crystal; space group; method; Fröhlich coupling constant α for electrons; electron polaron binding energy [meV]; effective mass of the electron polaron [m_0]; dimensionless Fröhlich hole–phonon coupling constant; averaged LO-phonon energy E_LO [meV]
alpha-PbF2; Pnma; r2SCAN; 4.63; 193; 2.8; 6.64; 39